Calculated properties

## platinum disulphide (P63mc, hexagonal)
r2SCAN and r2SCAN+rVV10 results
static dielectric constant κ: 13.5